Crystal	Symmetry	Method	Remark	Result
RuIr$_2$Co$_2$	P$\bar{3}$m1	DFT (PBEsol)	other calculations of this phase find no net moment	net magnetic moment per formula unit 3.24 μB
CeNp$_3$O$_8$	Cmmm	r2SCAN+U	-	total magnetic moment 9.0 μB/formula unit
Ca6C3N2	Ibca	hybrid DFT (HSE06)	-	magnetic moment per formula unit 0.00 μB
Ag2BeCl4	R-3	DFT (r2SCAN)	-	total magnetic moment 0.00 μB/formula unit
B2 TiCo	-	DFT (r2SCAN)	-	magnetic moment per formula unit 0.89 μB
SrPtGa	Pnma	DFT (r2SCAN)	-	total magnetic moment per formula unit 0.00 μB
Cs2AgCaF6	P4/mmm	DFT (r2SCAN)	-	total spin moment 0.00 μB/formula unit
Ti8CoOs3	P4/mmm	DFT (r2SCAN)	the magnetic order is undecided	net moment per formula unit 0.00 μB
B1 sodium iodide	-	r2SCAN+rVV10	-	net magnetic moment 0.00 μB per formula unit
Li$_2$MgSiSe$_4$	Pmn2$_1$	r2SCAN+rVV10	-	total spin moment 0.00 μB per formula unit
Pb2CdTeO6	P21/c	r2SCAN+rVV10	-	magnetic moment 0.00 μB/formula unit
Ca4FePtO8	Cmmm	DFT (PBEsol)	another spin order may be lower	net moment 3.95 μB per formula unit
Fe$_4$RhGe	P4/mmm	DFT (r2SCAN)	the magnetic order is undecided	magnetic moment per formula unit 0.00 μB
Li$_2$MgS$_2$	P$\bar{3}$m1	hybrid DFT (HSE06)	-	net moment per formula unit 0.00 μB
Cr2CoNi5	I4/mmm	DFT (PBEsol)	doubtful; another spin order may be lower	magnetic moment per formula unit 3.27 μB
tetragonal bilayer strontium ruthenate	-	hybrid DFT (HSE06)	-	net moment per formula unit 4.16 μB
Mn$_3$PtC	P$\bar{4}$m2	MS-B86bl	-	total magnetic moment per formula unit 0.00 μB
NdHI$_2$	R3m	LDA (VWN)	not the ground state	total magnetic moment 3.0 μB/formula unit
spinel manganese ferrite	Fd$\bar{3}$m	PBE+U	-	total magnetic moment per formula unit 5.00 μB
L12 Pt$_3$Mn	-	DFT-LDA	-	magnetic moment per formula unit 4.11 μB
CuPt-ordered GaAlAs$_2$	R3m	r2SCANh	-	net magnetic moment 0.00 μB/formula unit
CuS2	Pa-3	DFT (r2SCAN)	-	net moment 0.00 μB per formula unit
TiNb$_3$S$_4$Se$_4$	P3m1	vdW-DF-cx	-	net magnetic moment 0.00 μB per formula unit
ThAu2N	Cmcm	DFT (r2SCAN)	-	net moment per formula unit 0.00 μB